DFT results

* wolframite-type MnMoO4 [P2/c]: r²SCAN+U, under hydrostatic pressure B (hydrostatic compression) 127 GPa